Computed values

DFT (r2SCAN) run on monoclinic Na₄WO₅ in C2/c finished: ρ_calc = 5.01 g cm⁻³, E_coh = 4.75 eV/atom